DFT-PBEsol predicts that Al2 Ba1 Pt1 [Cmcm] has a bulk modulus of 60 GPa.